Simulation summary

compound & symmetry & functional & remark & result \\
\hline
O$_{4}$PbZr & I4$_{1}$/a & MACE-MPA-0 (machine-learned potential) & - & unit cell volume (24 atoms) 304.8 Å³ \\
Ni$_{3}$Ti$_{2}$ & C2/m & HSEsol & doubtful: it relaxed to a cell whose proportions differ from the given one's by over 8% & cell volume V (Z = 2) 122.0 Å³ \\
AlGa$_{5}$N$_{2}$Sb$_{4}$ & P3m1 & r2SCAN meta-GGA & - & unit cell volume 275.5 Å³; number of formula units Z 1; volume per atom 22.96 Å³ \\
CuLaS$_{3}$Sn & P2$_{1}$/m & PET-OMAD-S (machine-learned potential) & - & volume of the unit cell (Z = 2) 269.1 Å³ \\
Hf2NiAl3 & R-3m & MACE-MPA-0 (machine-learned potential) & - & cell volume (hexagonal axes) 295.0 Å³; number of formula units Z 3; volume per atom 16.39 Å³ \\
Zr2VCo3 & R-3m & AM05 & - & cell volume (hexagonal axes, Z = 3) 248.5 Å³ \\
Ag$_{2}$Sc$_{6}$TiV$_{3}$ & I4mm & MACE-MPA-0 (machine-learned potential) & not the ground state & cell volume (Z = 2) 476.1 Å³ \\
Mg$_{2}$Se$_{2}$Sn$_{3}$Te$_{3}$ & Immm & DFT (PBEsol) & - & volume of the unit cell (Z = 2) 546.1 Å³ \\
AuHf$_{5}$Pt$_{4}$ & P4/mmm & r2SCAN meta-GGA & - & conventional cell volume 184.5 Å³; number of atoms in the cell 10 \\
CLu$_{2}$Sb & P6$_{3}$/mmc & r2SCAN meta-GGA & - & volume of the conventional unit cell (Z = 2) 161.4 Å³ \\
CdMg$_{2}$S$_{5}$Zn$_{2}$ & I$\bar{4}$m2 & r2SCAN meta-GGA & - & conventional cell volume 436.8 Å³; number of formula units Z 2 \\
Fe$_{2}$SSe$_{3}$ & Pm & DFT (PBE) & - & unit cell volume 95.34 Å³; number of formula units Z 1 \\